Calculated properties

| compound | symmetry | case | method | result |
|---|---|---|---|---|
| BeNi₃Sc₂ | R-3m | (10-11) facet, spin-paired calculation | r²SCAN | surface energy per unit area 1.98 J/m² |
| BeYSi₂ | Cmcm | - | r2SCAN+rVV10 | formation enthalpy -0.47 eV per atom |